Computed values

Calculations on Y2CoSi in Amm2, No. 38 with DFT-r2SCAN yield a states at the Fermi level per eV per atom of its element (Y 4d) of 0.50, a states at the Fermi level per eV per atom of its element (Co 3d) of 0.81 and a states at the Fermi level per eV per atom of its element (Si 3p) of 0.52.

Calculations on LiAgSe in F-43m, No. 216 (constrained to the LiAgTe lattice) with MACE-MPA-0 (machine-learned potential) yield a lowest optical phonon at the zone centre (negative if imaginary) of 25.75 cm⁻¹.

Calculations on Pr15SbI16O80 in C2, No. 5 with DFT-r2SCAN (remark: 4f moments left out) yield a net moment of 0.00 μB/atom.

With DFT-r2SCAN, we obtain for Au2Zn in Cmcm, No. 63 a states at the Fermi level per eV per atom of its element (Au 5d) of 0.060 and a states at the Fermi level per eV per atom of its element (Zn 3d) of 0.005.

Calculations on B on a lattice site adjacent to N on a lattice site in diamond (carbon) with DFT-HSE06 yield a binding energy (positive if they attract) (Fermi level at the valence band's top) of 2.25 eV, a binding energy (positive if they attract) (Fermi level at mid-gap) of 2.25 eV, a binding energy (positive if they attract) (Fermi level at the conduction band's bottom) of 0.19 eV and a binding energy (positive if they attract) (between neutral defects) of 5.68 eV.

With r2SCAN+rVV10, we obtain for Rb2Ce2ZrSe6 in C2/m, No. 12 a mean electron mass of 1.20 m_e.

With DFT-PBEsol, we obtain for Co8Sn in I4/mmm a resistivity at 300 K (a) of 5.9 μΩ cm and a resistivity at 300 K (c) of 6.1 μΩ cm.

Calculations on SrPdCuGe2 in I-4m2, No. 119 with DFT-r2SCAN yield an electron phonon coupling lambda of 0.65, a three lowest branches share of lambda of 50 %, a superconducting temperature of 2.1 K, a superconducting temperature anisotropic of 2.2 K, a superconducting temperature by McMillan's formula of 2.4 K and a superconducting temperature by Allen and Dynes formula of 2.5 K.